AlIn2MgSr (space group I-4m2) by DFT (r2SCAN) -> unit cell volume (10 atoms) 262.7 Å³
NbS (space group P-6m2) by DFT (LDA) -> cell volume V (Z = 1) 29.92 Å³
cadmium diphosphide (CdP2) (space group Pna2_1) by DFT (PBEsol) -> cell volume V 274.4 Å³, number of formula units Z 4, volume per atom 22.87 Å³
Cu2O (space group Pn-3m) by DFT (PBEsol) -> unit cell volume 75.80 Å³, number of formula units Z 2
NbMo3S8 (space group P-6m2) by rev-vdW-DF2 -> unit cell volume 219.0 Å³, number of formula units Z 1
Hf4InN4 (space group I4/m) by optB88-vdW -> unit-cell volume 257.9 Å³, number of formula units Z 2
calcium nitride fluoride (Ca2NF) (space group P-3m1) by DFT (PBE) -> cell volume (Z = 1) 64.52 Å³
Pt9PdTi2 (space group P4/mmm) by DFT (r2SCAN) -> cell volume 181.0 Å³, number of atoms in the cell 12
SiSn (space group I-4m2) by DFT (PBE) -> unit cell volume 87.87 Å³, number of formula units Z 2, volume per atom 21.97 Å³
Cd3Ti5 (space group Cmmm) by DFT (PBEsol) -> volume of the conventional unit cell (Z = 2) 280.6 Å³, volume per atom 17.54 Å³
SnSeTe (space group P3m1) by PBE+D3(BJ) -> cell volume V (3 atoms) 82.02 Å³, volume per atom 27.34 Å³
In2Al2PAs3 (space group Fmm2) by optPBE-vdW -> unit cell volume 826.7 Å³, number of formula units Z 4, volume per atom 25.83 Å³
WMo2Si6 (space group C222) by DFT (PBEsol) -> unit cell volume 238.2 Å³, number of formula units Z 2
CGeSi3 (space group C2/m) by SOGGA11 -> unit-cell volume (20 atoms) 322.2 Å³
lead pyrotantalate (Pb2Ta2O7) (space group P2/c) by DFT (r2SCAN) -> volume of the conventional unit cell 316.8 Å³, number of formula units Z 2
ZrHfSeO5 (space group Pm) by r2SCAN+D3(BJ) -> unit-cell volume 105.9 Å³, number of formula units Z 1
Cu2SiS3 (space group Imm2) by WC -> volume of the unit cell (Z = 2) 209.2 Å³, volume per atom 17.43 Å³
HfGeSi4N8 (space group Pm) by MACE-MPA-0 (machine-learned potential) -> unit cell volume 166.5 Å³, number of formula units Z 1
zirconium monosulfide (ZrS) (space group P4/nmm) by DFT (r2SCAN) -> cell volume 72.08 Å³, number of formula units Z 2, volume per atom 18.02 Å³
PdSn (space group P21/m) by DFT (PBEsol) -> cell volume 74.32 Å³, number of atoms in the cell 4
Al2CuMo (space group P4/mmm) by hybrid DFT (HSE06) -> volume of the unit cell 56.05 Å³, number of formula units Z 1, volume per atom 14.01 Å³
9R perovskite barium metasilicate by DFT (PBE) -> unit cell volume (hexagonal axes, Z = 9) 546.3 Å³, volume per atom 12.14 Å³
ZnCoZr2 (space group P4/mmm) by DFT (r2SCAN) (remark: not the ground state; doubtful) -> cell volume V (4 atoms) 68.30 Å³
Sn2Ir6GeB6 (space group Fmmm) by DFT (PBEsol) -> unit cell volume 743.0 Å³, number of formula units Z 4, volume per atom 12.38 Å³